r2SCAN+U run on GeVF5 (C2/c) finished: heat of formation = -2.7 eV per atom
LAK run on Sn7Ge6Si (R3m, No. 160) (remark: doubtful: it includes the strain energy of another functional's geometry) finished: heat of formation = 0.1 eV per atom